DFT (r2SCAN) run on CaPd2Au10 (space group Fmmm) finished: energy above hull = 35 meV/atom, cohesive energy = 3.65 eV/atom, states at Fermi level = 0.29 per eV per atom, unenhanced Sommerfeld coefficient = 9.0 mJ/(mol K²), density = 15.18 g/cm³, formation energy with spin-orbit coupling = -0.226 eV/atom
PBEsol+DMFT run on tetragonal Hf2Ir2Co2InPb (space group P-4m2), at the lattice parameters of Hf2Ir2Co2InGa finished: electronic heat capacity coefficient γ = 24.632 mJ/(mol K²)
DFT (r2SCAN) run on MgMn2Ga2 (space group P4/mbm) finished: energy above hull = 35 meV/atom, cohesive energy = 2.94 eV/atom, states at Fermi level = 0.22 per eV per atom, unenhanced Sommerfeld coefficient = 2.55 mJ/(mol K²), density = 5.77 g/cm³
DFT (r2SCAN) run on Zn2AlCr3S8 (space group R-3m) finished: vibrational entropy (50 K) = 17 J/(mol K), vibrational entropy (100 K) = 77 J/(mol K), vibrational entropy (200 K) = 220 J/(mol K), vibrational entropy (298 K) = 333 J/(mol K), vibrational entropy (600 K) = 560 J/(mol K), vibrational entropy (1000 K) = 735 J/(mol K)